Formula, Space group, Method, Ir 5d contribution to N(E_F) in states per eV per Ir atom, Al 3p contribution to N(E_F) in states per eV per Al atom
MgIrAl, P-62m, r2SCAN, 0.33, 0.30